{"formula": "MgNi₃Zn₂", "sg": "#123", "xc": "r2SCAN meta-GGA", "colour CIELAB (L*)": 80, "colour CIELAB (a*)": -2, "colour CIELAB (b*)": 16, "colour CIELAB (C*)": 16}
{"formula": "Co₂Sn₃", "sg": "#194", "xc": "r2SCAN meta-GGA", "colour CIELAB (L*)": 78, "colour CIELAB (a*)": 1, "colour CIELAB (b*)": -1, "colour CIELAB (C*)": 2}
{"formula": "LaPdIn", "sg": "#189", "xc": "r2SCAN meta-GGA", "colour CIELAB (L*)": 78, "colour CIELAB (a*)": 0.00, "colour CIELAB (b*)": 8, "colour CIELAB (C*)": 8}
{"formula": "SnTa3Se6", "sg": "P63/mcm", "xc": "r2SCAN meta-GGA", "colour CIELAB (L*)": 65, "colour CIELAB (a*)": 4, "colour CIELAB (b*)": -3, "colour CIELAB (C*)": 5}
{"formula": "CaMg₄Pd₁₅", "sg": "#123", "xc": "r2SCAN meta-GGA", "colour CIELAB (L*)": 80, "colour CIELAB (a*)": 0.00, "colour CIELAB (b*)": -1, "colour CIELAB (C*)": 1}
{"formula": "VWB₃", "sg": "#63", "xc": "r2SCAN meta-GGA", "colour CIELAB (L*)": 81, "colour CIELAB (a*)": 1, "colour CIELAB (b*)": 10, "colour CIELAB (C*)": 10}
{"formula": "BaZn3Ga2", "sg": "C2/m", "xc": "r2SCAN meta-GGA", "colour CIELAB (L*)": 83, "colour CIELAB (a*)": 2, "colour CIELAB (b*)": -4, "colour CIELAB (C*)": 4}
{"formula": "La3Pt4Sn4", "sg": "Immm", "xc": "r2SCAN meta-GGA", "colour CIELAB (L*)": 76, "colour CIELAB (a*)": 2, "colour CIELAB (b*)": 0.00, "colour CIELAB (C*)": 2}
{"formula": "Y₂Ru₅AlSi₂", "sg": "#127", "xc": "r2SCAN meta-GGA", "colour CIELAB (L*)": 71, "colour CIELAB (a*)": 0.00, "colour CIELAB (b*)": -4, "colour CIELAB (C*)": 4}
{"formula": "RhPt₈Al₂", "sg": "#12", "xc": "r2SCAN meta-GGA", "colour CIELAB (L*)": 85, "colour CIELAB (a*)": 0.00, "colour CIELAB (b*)": 3, "colour CIELAB (C*)": 3}
{"formula": "La₂Cu₃AuAs₄", "sg": "#115", "xc": "r2SCAN meta-GGA", "colour CIELAB (L*)": 78, "colour CIELAB (a*)": 0.00, "colour CIELAB (b*)": 0.00, "colour CIELAB (C*)": 0.00}
{"formula": "AgCo₂Te₄", "sg": "#227", "xc": "r2SCAN meta-GGA", "colour CIELAB (L*)": 72, "colour CIELAB (a*)": 2, "colour CIELAB (b*)": 1, "colour CIELAB (C*)": 2}
{"formula": "V₆MnGe", "sg": "#200", "xc": "r2SCAN meta-GGA", "colour CIELAB (L*)": 83, "colour CIELAB (a*)": -1, "colour CIELAB (b*)": 5, "colour CIELAB (C*)": 5}
{"formula": "CsPd2Cl8", "sg": "P2/m", "xc": "r2SCAN+rVV10", "colour CIELAB (L*)": 66, "colour CIELAB (a*)": -6, "colour CIELAB (b*)": 5, "colour CIELAB (C*)": 8}
{"formula": "CaAg2", "sg": "Fd-3m", "xc": "r2SCAN meta-GGA", "colour CIELAB (L*)": 92, "colour CIELAB (a*)": -2, "colour CIELAB (b*)": 13, "colour CIELAB (C*)": 13}
{"formula": "ordered SrMg₀.₅Zn₁.₅Sn₂", "sg": "#115", "xc": "r2SCAN meta-GGA", "colour CIELAB (L*)": 78, "colour CIELAB (a*)": -2, "colour CIELAB (b*)": -5, "colour CIELAB (C*)": 5}